Computed values

ZnGa2Te4 (I-42m); the Wannier-Mott model (on r2SCAN's masses and permittivity); Wannier-Mott exciton radius: 57.7 Å; exciton binding energy E_b (Wannier–Mott model): 0.014 eV
LiGa2AsSe2 (I-4m2, No. 119); the Wannier-Mott model (on r2SCAN's masses and permittivity); Wannier-Mott exciton radius: 35.7 Å; exciton binding energy E_b (Wannier–Mott model): 0.029 eV
NaNbN2 (R-3m, No. 166); the Wannier-Mott model (on r2SCAN's masses and permittivity); Wannier-Mott exciton radius: 15.7 Å; exciton binding energy E_b (Wannier–Mott model): 0.056 eV
Li2BaSnSe4 (I-42m, No. 121); the Wannier-Mott model (on r2SCAN's masses and permittivity); Wannier-Mott exciton radius: 9.7 Å; exciton binding energy E_b (Wannier–Mott model): 0.139 eV